Calculated properties

| Crystal | Space group | Case | Method | Remark | Result |
|---|---|---|---|---|---|
| lutetium oxide (100) covered by sodium bifluoride (01-12) | - | - | r2SCAN+rVV10 with HSE06 band edges | - | barrier height for holes going from NaHF2 to Lu2O3 -4.11 eV; barrier height for electrons going from Lu2O3 to NaHF2 -0.41 eV |
| Hf3Ni20B6 | Fm-3m | - | DFT (r2SCAN) | - | L* value 79; a* -2; CIE 1976 a,b chroma 7 |
| ZrSi2S6 | C2/c | - | r2SCAN+rVV10 | - | volume per atom 28.9 A^3/atom |
| GaPSe2S2 | P222 | - | derived from G0W0@r2SCAN | - | computed G0W0 direct quasiparticle gap 3.24 eV |
| CaCl2·6H2O | P321 | mobile electrons | HSE06+SOC | - | maximum power factor per unit relaxation time (PF/τ) at 300 K 2.8 ×10¹⁰ W/(m K² s); maximum power factor per unit relaxation time (PF/τ) at 600 K 7.8 ×10¹⁰ W/(m K² s); maximum power factor per unit relaxation time (PF/τ) at 900 K 14 ×10¹⁰ W/(m K² s) |
| CoGa2O6 | Pnnm | spins ferromagnetic | DFT (r2SCAN) | - | average DOS within approximately ±0.4 eV of the Fermi level 0.372 states/eV per atom; spin polarization near the Fermi level -98.29 %; maximum local spin moment 1.010 μB |
| Co5Ir | P-62m | - | DFT (r2SCAN) | - | bulk modulus 245 GPa |
| Y2IrZn | Fm-3m | - | DFT (r2SCAN) | - | G-modulus 40.0 GPa; Young's modulus of elasticity 106 GPa; Poisson's ratio 0.33; density 8.64 g/cm³; bulk modulus (K) 101 GPa; universal elastic anisotropy index 0.02 |
| Li2Sr5Cl12 | C2/m | - | r2SCAN+rVV10 | - | E_hull 51 meV atom⁻¹; E_coh per atom 4.22 eV per atom; density 2.85 g/cm³ |
| TiFe2In | P4/mmm | two-up, two-down spin sequence | DFT (r2SCAN) | - | computed E_gap 0.00 eV |
| Mn3FeIr2 | Amm2 | - | DFT (r2SCAN) | - | maximum on-site magnetic moment 3.67 μB; spontaneous magnetization 0.00 T; modulus of the electron spin polarization P(E_F) 0.00 %; lowest energy among non-FM spin configurations, referenced to FM -323 meV per magnetic atom |
| C4H6CuO6 | P21/c | - | r2SCAN+rVV10 | - | mass-specific isochoric heat capacity at 298 K 0.860 J/(g K) |
| B0.067Al0.933N | P63mc | random solid solution | hybrid DFT (HSE06) | - | computed electronic band gap E_g with SOC included 5.65 eV; computed bandgap bowing coefficient b 3.93 eV |
| NpCm2O6 | P-3m1 | - | r2SCAN shifted to the HSE06 gap | - | ordinary refractive index at 589 nm 2.75; refractive index along the c axis at 589 nm 2.45 |
| Cs4H2FBr | Pmmm | - | DFT (r2SCAN) | - | computed E_gap 3.13 eV |
| hafnium ditelluride/monolayer lead iodide contact | - | - | r2SCAN+rVV10 | - | unrelaxed separation energy per unit area 0.180 J/m^2; vertical distance between the monolayer and the surface 3.714 angstrom; WF of the contact 4.878 eV; shift of the vacuum level caused by the 2D overlayer -0.072 eV |
| aluminum phosphide (110)/cesium lead fluoride (110) interface | - | - | r2SCAN+rVV10 | - | work of separation (WoS) 1.06 J/m^2; smallest cross-interface atomic separation 1.74 angstrom; dipole potential step across the interface 2.19 eV |
| BaPt5Si12 | C2/m | - | DFT (r2SCAN) | - | orbital-resolved DOS at E_F for Ba 5d (eV⁻¹ per Ba atom) 0.24; orbital-resolved DOS at E_F for Pt 5d (eV⁻¹ per Pt atom) 0.095; orbital-resolved DOS at E_F for Si 3p (eV⁻¹ per Si atom) 0.15 |
| SrSnF4 | P4/nmm | (001) surface, ending in Sn over 2 F, from the bulk band edges | hybrid DFT (HSE06) | - | surface electron affinity χ 1.93 eV |
| Mg4La5Al | P4/mmm | (110)-oriented surface, film 8.2 angstroms in thickness | DFT (r2SCAN) | - | specific surface energy 0.82 J/m^2 |
| Sc4AgZn3 | R-3m | - | DFT (r2SCAN) | metallic, and in good metals electrons carry most of the heat | B/G ratio 1.87; longitudinal acoustic velocity 5.19 km/s; transverse acoustic velocity 2.90 km/s; average acoustic velocity 3.23 km/s; Debye temperature (Θ_D) 361 K; κ_min 0.86 W/(m·K) |
| Zn2Sn2Sb3P | C2 | - | DFT (r2SCAN) | - | density 5.46 g/cm³; energy above the lowest-energy combination of other phases 22 meV atom⁻¹; E_coh per atom 2.67 eV per atom |
| PdAlSi | F-43m | (111)-oriented surface | learned potential, on a structure that it relaxed and DFT didn't | - | H adsorption energy from a machine-learned potential (geometry optimized with that potential, not DFT) -0.40 eV; adsorption energy of CO predicted by a machine-learned interatomic potential on its own optimized structure, with no DFT optimization -0.57 eV; MLIP adsorption energy of H relative to that of CO (MLIP-relaxed structure, no DFT relaxation) 0.17 eV |
| TiGeO4 | I-4 | - | MACE-MPA-0 (machine-learned potential) | - | G_VRH 11.29 GPa; VRH Young's modulus 27.78 GPa; elastic stiffness coefficient c11 40.11 GPa; elastic stiffness coefficient c12 -9.08 GPa; elastic stiffness coefficient c13 14.29 GPa; elastic stiffness coefficient c33 50.34 GPa |